Computed values

CuNiPtTe3 (space group C2/m, #12)
functional: r2SCAN+rVV10
net magnetization: 0.0 μB/atom